Simulation summary

cubic CeSn3O8 (Pm-3m); MACE-MPA-0 (machine-learned potential); unit cell volume 142.8 Å³; number of atoms in the cell 12
monoclinic Hf4NbWAl6 (C2/m); PET-OMat-S (machine-learned potential); volume of the unit cell 430.2 Å³; number of formula units Z 2; volume per atom 17.93 Å³
monoclinic Ru2GeSi (P2_1); DFT-PBE; unit-cell volume (8 atoms) 111.7 Å³
monoclinic PbMg4TeS2Se2 (Cm); SOGGA; cell volume V (Z = 2) 436.9 Å³